According to r2SCAN, alpha-calcium metal (remark: metallic, and in good metals electrons carry most of the heat) has an electronic contribution to the thermal conductivity at 300 K (Wiedemann–Franz law) of 120 W/mK, a bulk-to-shear modulus ratio of 1.95, a vl of 4.42 km s⁻¹, a shear sound velocity of 2.44 km s⁻¹, an average sound velocity of 2.72 km s⁻¹, a Debye temperature of 231 K and an amorphous limit of the lattice thermal conductivity of 0.42 W/mK. Experiment gives it a longitudinal speed of sound of 4.39 km/s, a transverse speed of sound of 2210 m/s (α (Cu type, fcc)) and a Debye temperature of 230 K (fcc, low-temperature value).
According to r2SCAN, GaNiDy3S7 (P63) has a nearest-neighbour Ga–S distance of 2.24 Å, a nearest-neighbour Ni–S distance of 2.42 Å and a nearest-neighbour Dy–S distance of 2.74 Å.
At the HSE06 level, ZnBa2SbAs (P21/m) shows a calculated lowest direct bandgap of 0.84 eV, a calculated Eg^SOC of 0.79 eV and a calculated smallest direct gap including spin–orbit coupling (SOC) of 0.79 eV.
At the r2SCAN level, LiAgO (I4/mmm) shows an elastic tensor component C11 of 119 GPa, an elastic tensor component C12 of 82.3 GPa, an elastic tensor component C13 of 42.8 GPa, an elastic tensor component C33 of 100 GPa, an elastic tensor component C44 of 14.7 GPa and an elastic tensor component C66 of 61.9 GPa.